DFT results

Task: estimate the r²SCAN result for a (001)-oriented surface of Co2GaAl (P4/mmm) (terminated by 2 Co, with GaAl beneath).
Answer: work function φ 4.22 eV

Task: estimate the WC result for the (110) surface of Mg2ZrTi (P4mm) (4.2 Å film).
Answer: work function φ 3.50 eV

Task: estimate the r²SCAN result for a (20-21)-oriented surface of ScNb3B8 (P6/mmm).
Answer: work function φ 4.31 eV

Q: What does GGA-PBEsol give for a (001)-oriented surface of Au3InSb2 (I4/mmm) (t_film = 8.6 Å)?
A: The work function φ is 4.63 eV.

Q: What does r²SCAN give for a (11-22)-oriented surface of NiAs-type AlAs?
A: The work function φ is 5.07 eV.

Q: What does r²SCAN give for the (221) surface of Pd5AgAu3In (C2/m)?
A: The work function φ is 4.97 eV.

Task: estimate the HSE result for a (110) surface slab of WCu4Al3 (thickness ≈ 8 Å).
Answer: work function φ 4.41 eV

Q: What does r²SCAN give for a (210)-oriented surface of Sc2Rh5ZnB2 (P4/mbm) (Sc-terminated, with Rh2Zn (out of Rh3Zn) and Sc beneath)?
A: The work function φ is 4.08 eV.

Q: What does r²SCAN give for the (0001) surface of CaZnSn (P63/mmc) (ending in half a plane of Ca over ZnSn)?
A: The work function φ is 1.96 eV.

Q: What does r²SCAN give for a (100)-oriented surface of MnPt2Cu (P4/mmm) (PtCu-terminated, with MnPt beneath)?
A: The work function φ is 4.99 eV.

Q: What does HSE give for a (001)-oriented surface of Mg4Co (C2/c) (t_film = 7.8 Å) (remark: doubtful)?
A: The work function φ is 3.49 eV.

Task: estimate the r²SCAN result for a (0001)-oriented surface of Er2NiAs2 (P63/mmc) (Er-terminated, with As beneath).
Answer: work function φ 3.99 eV

Q: What does r²SCAN give for the (110) surface of Nb2Ir6B (Fm-3m)?
A: The work function φ is 4.63 eV.

Q: What does r²SCAN give for a (0001)-oriented surface of AlB (R-3m)?
A: The work function φ is 4.35 eV.

Task: estimate the r²SCAN result for a (101)-oriented surface of CaZn2In (Pmma) (Zn-terminated, with In beneath).
Answer: work function φ 4.08 eV

Task: estimate the r²SCAN result for a (11-20)-oriented surface of millerite (NiS).
Answer: work function φ 5.59 eV

Task: estimate the r2SCAN+SOC result for a (100)-oriented surface of Sr8Ag (I4/mmm) (t_film = 13.7 Å).
Answer: work function φ 2.58 eV

Q: What does r²SCAN give for a (110)-oriented surface of L12 Pt3Ga (Pm-3m)?
A: The work function φ is 5.05 eV.

Q: What does r²SCAN give for a (10-17)-oriented surface of CaNd3Te4 (R-3m)?
A: The work function φ is 2.91 eV.

Task: estimate the r²SCAN result for a (100)-oriented surface of Li2AuGe (F-43m) (LiGe-terminated, with LiAu beneath).
Answer: work function φ 3.75 eV

Q: What does r2SCAN+rVV10 give for a (103)-oriented surface of Sr10Bi4O3 (I4/mmm) (Sr-terminated, with SrO beneath)?
A: The work function φ is 2.33 eV.

Q: What does r²SCAN give for a (112)-oriented surface of YPd5As (P4/mmm)?
A: The work function φ is 4.39 eV.

Q: What does r²SCAN give for the (110) surface of Y2Co3Si5 (C2/c) (ending in Y over Si)?
A: The work function φ is 3.38 eV.

Q: What does r²SCAN give for the (103) surface of Ba4Sc3O10 (I4/mmm) (ending in O over O, ScO and Ba)?
A: The work function φ is 5.13 eV.

Q: What does r2SCAN+rVV10 give for a (211)-oriented surface of SnTe2 (I4/mcm)?
A: The work function φ is 4.91 eV.

Task: estimate the r²SCAN result for a (110)-oriented surface of Sr3Au4Al4 (Immm).
Answer: work function φ 2.60 eV

Task: estimate the r²SCAN result for a (001)-oriented surface of Rh2B (Pnnm) (t_film = 4.7 Å).
Answer: work function φ 5.07 eV

Task: estimate the r²SCAN result for a (001)-oriented surface of TaReB (Pmma).
Answer: work function φ 4.98 eV

Q: What does r2SCAN+rVV10 give for a (10-1)-oriented surface of CaSb2 (P21/m) (Ca-terminated, with Sb beneath)?
A: The work function φ is 3.53 eV.

Task: estimate the r²SCAN result for a (110)-oriented surface of Mn6SiB2 (Immm).
Answer: work function φ 4.52 eV

Task: estimate the r²SCAN result for the (114) surface of La3Ni4Si4 (Immm) (ending in Si over Si and LaNi).
Answer: work function φ 3.34 eV

Task: estimate the r²SCAN result for a (010)-oriented surface of Hf3NiO (Cmcm) (spin-restricted).
Answer: work function φ 3.80 eV